BiGa2OF7 (space group Imm2) / r2SCAN meta-GGA / hole Frohlich coupling 7.18 / mean longitudinal polar phonon 53 meV
Ba4Zr3S10 (space group I4/mmm) / r²SCAN+rVV10 and r²SCAN / hole Frohlich coupling 2.40 / hole polaron binding 86 meV / hole polaron mass 1.6 m_e
GaAl2As3 (space group Cc) / r2SCAN meta-GGA / hole Frohlich coupling 0.256 / hole polaron binding 11 meV / hole polaron mass 0.50 m_e / mean longitudinal polar phonon 43 meV
B-Ta2O5 (space group C2/c) / r2SCAN meta-GGA / hole Frohlich coupling 4.30 / hole polaron binding 394 meV / mean longitudinal polar phonon 86 meV